DFT results

formula  space group  case  theory  remark  result
Ag$_{2}$Au$_{3}$Al$_{2}$  C2/m  -  r2SCAN meta-GGA  -  dip position in the reflection spectrum 630 nm; R$_{min}$ at the reflectivity dip 62 %
MgGaAlO$_{4}$  C2/m  neutral missing Ga atom (VGa), 42-atom cell, from the pure elements  HSE06 hybrid DFT  doubtful: it includes the strain energy of another functional's geometry  ΔE$_{f}$ 9.38 eV
RbNa2SbO4  I-42m  -  r2SCAN meta-GGA  -  effective mass of electrons 0.48 m_0
IrAsS$_{4}$  C2/m  conduction electrons  HSE06 with spin–orbit coupling  -  S (300 K, doping 1e+18 cm⁻³) -354 μV K⁻¹; S (300 K, doping 1e+19 cm⁻³) -170 μV K⁻¹; S (300 K, doping 1e+20 cm⁻³) -48 μV K⁻¹
AgZn$_{2}$GaO$_{4}$  C2  -  r2SCAN+rVV10  doubtful: it includes the strain energy of another functional's geometry  E − E(I$\bar{4}$2m ordering) 16.92 meV atom⁻¹
Hg2Zn2Te3Se  C2  temperature: 300, mass of: Hg, mass: 112.4  Boltzmann equation in r2SCAN+rVV10, with Hg's mass set to 112.4  -  share of κ$_{lat}$ due to interband phonon tunnelling at 300 K (r2SCAN, Boltzmann equation, mass substitution on one element) 8.61 %; 4-phonon to total scattering rate ratio τ$_{4ph}$⁻¹/τ$_{tot}$⁻¹ for heat-carrying modes with one element's mass rescaled (phonon BTE, r2SCAN, 300 K) 27.6 %; Λ$_{50}$ at 300 K (phonon BTE, r2SCAN, mass of one element changed) 35.2 nm; κ$_{ph}$,a (300 K, r2SCAN BTE, modified mass for one atomic species) 1.29 W/(m K); r2SCAN lattice thermal conductivity κ$_{lat}$ in the b direction at 300 K from the Boltzmann transport equation with one element's mass altered 1.23 W/(m K); c-axis lattice thermal conductivity at 300 K from the Boltzmann transport equation in r2SCAN with the atomic mass of one element altered 1.41 W/(m K)
CdIn$_{4}$I$_{6}$  P4/mnc  -  r2SCAN+rVV10  -  Cd 4d orbital occupancy per atom 10; occupied Cd 4d band centre relative to the VBM -8.47 eV; In 5s orbital occupancy per atom 1.9; occupied In 5s band centre relative to the VBM -2.97 eV; In 5p orbital occupancy per atom 1.1; I 5p orbital occupancy per atom 5.3
Au7P10I  P-31m  electrons  r2SCAN with spin–orbit coupling  The undoped crystal's own electrons and holes change the coefficient by 10 μV/K or more up to 10¹⁸ per cm³ at 600 K and up to 10¹⁹ at 900 K, and the second set's often at heavier doping and lower temperature too. Those values hang on the gap, and on giving electrons and holes the same relaxation time. r2SCAN usually makes a gap too narrow. HSE06 gives these bands a gap of 0.83 eV  maximum power factor per unit relaxation time (PF/τ) for Seebeck magnitudes ≥ 100 μV/K at 300 K 3.1 ×10¹⁰ W/(m K² s); maximum power factor per unit relaxation time (PF/τ) for Seebeck magnitudes ≥ 100 μV/K at 600 K 11 ×10¹⁰ W/(m K² s)
Hg$_{2}$Zn$_{3}$S$_{4}$Se  R3m  -  Stillinger-Weber (force field)  -  mean atomic volume 22.4 Å3/atom
Sr2Pd2Bi3  Cmcm  -  r2SCAN+rVV10  -  worst-axis resistivity scaling figure of merit ρ$_{0}$ × λ 54.1 ×10⁻¹⁶ Ω m²
Fr$_{2}$MoF$_{6}$  I4/mmm  -  r2SCAN+U  -  m$_{n}$* parallel to the (001) plane 16 m_0
Ti$_{2}$Ni$_{4}$ZnAl  P$\bar{3}$m1  -  DFT (PBEsol)  -  DOS near E$_{F}$ (about ±0.2 eV) 0.800 states/eV per atom
CaAg$_{2}$In  Fm$\bar{3}$m  at 3 GPa  HSE06 hybrid DFT  -  lowest Γ-point phonon frequency excluding acoustic modes (imaginary reported as negative) 75.84 cm^-1
SnIrSe$_{3}$  P2$_{1}$/m  -  r2SCAN+rVV10  -  L* 70; colour parameter a* 4; CIE b* -3; CIELAB chroma 5
CrO  P4$_{2}$/mmc  -  r2SCAN+U  -  mean atomic volume 11.8 Å3/atom
Sr$_{2}$CuRhO$_{6}$  I4/m  at 300 K  r2SCAN meta-GGA  -  cutoff frequency for 50% of the phonon heat transport in 100 nm grains 82 cm^-1; cutoff frequency for 90% of the phonon heat transport in 100 nm grains 359 cm^-1
SrPbSn2O6  R3  +1.6% uniaxial strain along [0001], other dimensions held  HSE06+BSE  -  E$_{B}$ of the lowest-lying direct exciton 0.477 eV; photon energy of the first optically allowed exciton resonance 3.428 eV; n$_{BSE}$(589 nm) 2.224
Ni$_{4}$PdPt  Pmmm  -  r2SCAN meta-GGA  -  DOS(E$_{F}$) (with SOC) 1.11 per eV per atom
PbThF$_{6}$  P2/c  -  HSE06 hybrid DFT  -  calculated VBM–CBM gap 7.14 eV
wolframite-type NiWO$_{4}$  -  -  r2SCAN+U  -  root-mean-square displacement of Ni along one axis at 298 K 0.067 Å; root-mean-square displacement of W along one axis at 298 K 0.056 Å; root-mean-square displacement of O along one axis at 298 K 0.073 Å
non-crystalline Zr–Si (62 at.% Zr and 38 at.% Si)  -  -  r2SCAN meta-GGA  a learned potential made the glass; not converged  thermopower at 300 K 1.3 μV K⁻¹
(010) Tb$_{6}$CoTe$_{2}$ surface  Pmc2$_{1}$  terminated by Tb over Te  r2SCAN+rVV10  -  workfunction 3.08 eV
C$_{10}$H$_{16}$Cl$_{2}$N$_{4}$  C2/c  -  r2SCAN+rVV10  -  electron effective mass m$_{e}$* along the a direction 4.6 m_0; m$_{e}$* along b 6.9 m_0; conduction-band effective mass normal to the (001) plane 12 m_0
Fe2Al  I41/amd  -  r2SCAN meta-GGA  doubtful: the cell is unstable against strain in DFT  elastic modulus C$_{11}$ 153.3 GPa; elastic modulus C$_{12}$ 166.1 GPa; elastic modulus C$_{13}$ 128.3 GPa; elastic modulus C$_{33}$ 174.2 GPa; elastic modulus C$_{44}$ 107.8 GPa
Ba$_{2}$Ni$_{2}$Al  C2/c  -  r2SCAN meta-GGA  -  C$_{46}$ 4.8 GPa
Li$_{4}$MnPdO$_{6}$  C2  -  r2SCAN with spin–orbit coupling  -  magnetocrystalline anisotropy K 0.039 MJ/m³; magneto-crystalline anisotropy energy E$_{MCA}$ 0.025 meV per magnetic atom; μ₀M_spin 0.34 T
Ba$_{2}$Pd$_{2}$Cu  C2/c  -  r2SCAN meta-GGA  -  bare Drude plasma energy 2.47 eV; minimum unscreened plasma energy over polarizations 2.03 eV; lowest volume plasmon energy E$_{p}$ 7.17 eV; total solar absorptance of an opaque surface 51 %; visible light transmittance of a 10 nm film 36 %; width of the energy range where the principal components of Re ε differ in sign 0.00 eV
Bi$_{2}$NiO$_{6}$  Pnnm  at 300 K  r2SCAN+U  -  median group velocity of heat-carrying phonons along the direction of highest thermal conductivity 2.2 km s⁻¹; κ-weighted median phonon lifetime for transport along the most conductive direction 29 ps
Na$_{5}$ErMo$_{4}$O$_{16}$  I4$_{1}$/a  -  r2SCAN meta-GGA  -  Er 5d orbital occupancy per atom 1.1; occupied Er 5d band centre relative to the VBM -2.85 eV; Mo 4d orbital occupancy per atom 3.4; occupied Mo 4d band centre relative to the VBM -3.61 eV; O 2p orbital occupancy per atom 4.8; occupied O 2p band centre relative to the VBM -1.87 eV
CsNaPdH$_{2}$  I4mm  -  r2SCAN meta-GGA  -  volumetric mass density 3.893 g/cm3; ⟨d$_{NN}$⟩ 2.160 Å; cell length a 3.947 Å; lattice constant c 14.48 Å; average nearest-neighbor distance at the 10-coordinate Na site 3.074 Å
C$_{4}$H$_{10}$CuIN$_{2}$  C2/m  conduction electrons  r2SCAN with spin–orbit coupling  -  S (600 K, doping 1e+18 cm⁻³) -542 μV K⁻¹; S (600 K, doping 1e+19 cm⁻³) -346 μV K⁻¹; S (600 K, doping 1e+20 cm⁻³) -164 μV K⁻¹; S (600 K, doping 1e+21 cm⁻³) -58 μV K⁻¹
Cr6AlGe  Pm-3  -  r2SCAN meta-GGA  -  density of electronic states at ε$_{F}$ 0.43 per eV per atom